barium silicide (P6/mmm) / r²SCAN+rVV10 / calculated density: 4.31 g/cc / cohesive energy per atom: 4.38 eV/atom / total DOS at the Fermi energy: 0.603 per eV per atom; vs measured: BaSi2 (orthorhombic BaSi2 type, Pnma): density 3.54 g/cm³
manganese monoselenide (Pa3̄) / DFT-r2SCAN / calculated density: 4.87 g/cc / energy above the lowest-energy combination of other phases: 87 meV atom⁻¹ / cohesive energy per atom: 3.73 eV/atom; vs measured: MnSe (Fm-3m): density 5.55 g/cm³ (288 K); MnSe (α, Fm-3m): cohesive energy 697.9 kJ/mol (0 K, mass spectrometry)
sodium nickel fluoride (Na₂NiF₅) (P4/m) / r²SCAN+U / calculated density: 2.99 g/cc / energy above the lowest-energy combination of other phases: 81 meV atom⁻¹
barium lanthanum gallium sulfide (Ba₂LaGaS₅) (Ima2) / r²SCAN+rVV10 / calculated density: 4.67 g/cc / energy above the lowest-energy combination of other phases: -8 meV atom⁻¹ / cohesive energy per atom: 5.11 eV/atom
LaAl intermetallic (Cmcm) / r²SCAN+rVV10 / calculated density: 5.25 g/cc / energy above the lowest-energy combination of other phases: -21 meV atom⁻¹ / cohesive energy per atom: 4.45 eV/atom / total DOS at the Fermi energy: 0.35 per eV per atom; vs measured: density 5.145 g/cm³ (X-ray density)
ScAlCO (R3̄m) / optB86b-vdW / calculated density: 3.57 g/cc
platinum selenide (PtSe) (P4₂/mmc) / r²SCAN+rVV10 / calculated density: 10.66 g/cc / energy above the lowest-energy combination of other phases: 49 meV atom⁻¹ / cohesive energy per atom: 4.75 eV/atom
demicheleite-(Cl) (BiSCl) (Pnma) / r²SCAN+D4 / calculated density: 5.87 g/cc / energy above the lowest-energy combination of other phases: -36 meV atom⁻¹; vs measured: density 6.04 g/cm³ (298 K, X-ray)